First-principles data

crystal, symmetry, functional, result
LiCo3O5, Cmcm, r2SCAN+U, unit cell volume 340.6 Å³; number of formula units Z 4
BaCaH2O2At2, Cm, DFT-LDA, unit cell volume (16 atoms) 374.1 Å³
NaVP2S6, Fdd2, r²SCAN, unit cell volume (80 atoms) 1907 Å³
FePt3Cd2, P4/mmm, SOGGA, unit cell volume 92.59 Å³; number of formula units Z 1
HfTaSi, Ima2, GGA-PBEsol, unit cell volume 202.2 Å³; number of formula units Z 4; volume per atom 16.85 Å³
K4HfCO6, Imm2, CHGNet 0.3.0 (machine-learned potential), unit cell volume 438.7 Å³; number of formula units Z 2
NaSn, I41/acd, r²SCAN, unit cell volume (64 atoms) 1900 Å³
LiLuPdSn, F-43m, DFT-LDA, unit cell volume (Z = 4) 273.7 Å³
In4GaP5, R3m, GGA-PBE, unit cell volume (hexagonal axes) 760.3 Å³; number of formula units Z 3; volume per atom 25.34 Å³
Y4Pd15Sn, P4/mmm, r²SCAN, unit cell volume 338.8 Å³; number of atoms in the cell 20
ScPd9Al2, P4/mmm, r²SCAN, unit cell volume (12 atoms) 178.8 Å³
HgIn2PbI4, C2/m, PET-OMat-S+D3(BJ) (machine-learned potential), unit cell volume 601.7 Å³; number of atoms in the cell 16
La4TiAsTe2, P2/m, MACE-MPA-0 (machine-learned potential), unit cell volume 260.7 Å³; number of atoms in the cell 8; volume per atom 32.59 Å³
ordered Ge0.5Si0.5Se2, P2221, r2SCAN+rVV10, unit cell volume 315.5 Å³; number of atoms in the cell 12
CsLiH4N2, Pm, PET-OMAD-S (machine-learned potential), unit cell volume 101.6 Å³; number of atoms in the cell 8; volume per atom 12.71 Å³
ZB indium phosphide, -, Vashishta (force field), unit cell volume (8 atoms) 202.1 Å³; volume per atom 25.26 Å³
Bi4GeTe7, P-3m1, HSE06+D3, unit cell volume 373.9 Å³; number of formula units Z 1; volume per atom 31.16 Å³
SnGeSiN4, Cc, GGA-PBEsol, unit cell volume (28 atoms) 333.1 Å³
Zn2Hg2SSeTe2, Cmm2, DFT-LDA, unit cell volume (16 atoms) 424.6 Å³
infinite-layer SrCuO2, P4/mmm, PET-OMAD-S (machine-learned potential), unit cell volume 51.73 Å³; number of formula units Z 1
Cu6IrO8, P-1, r²SCAN, unit cell volume (Z = 1) 162.4 Å³; volume per atom 10.83 Å³
HgMg5S4Te2, R3, r²SCAN, "unit cell volume (hexagonal axes, 36 atoms) 955.1 Å³"
HfTiSi, Cmcm, GGA-PBEsol, unit cell volume 200.6 Å³; number of formula units Z 4
Ti3FeRh2, P4/mmm, r2SCAN+rVV10, unit cell volume (6 atoms) 83.60 Å³
CrTi23O48, P1, r²SCAN, unit cell volume 853.9 Å³; number of atoms in the cell 72
orthorhombic PdSn, -, r²SCAN, unit cell volume 156.2 Å³; number of formula units Z 4; volume per atom 19.52 Å³
Cd4BeTe5, Imm2, r²SCAN, unit cell volume (Z = 2) 647.6 Å³; volume per atom 32.38 Å³
Pb2ZnI6, P-31m, SCAN+rVV10, unit cell volume (9 atoms) 358.7 Å³
NbF5 (niobium pentafluoride), C2/m, rVV10, unit cell volume 672.5 Å³; number of formula units Z 8
Ta3WC3, R3m, GGA-PBEsol, unit cell volume (hexagonal axes) 248.6 Å³; number of atoms in the cell 21; volume per atom 11.84 Å³
h-scandium nitride, P63/mmc, PET-OMAD-S (machine-learned potential), unit cell volume 52.55 Å³; number of formula units Z 2
Pr2Ni2In, P4/mbm, r²SCAN, unit cell volume 219.7 Å³; number of atoms in the cell 10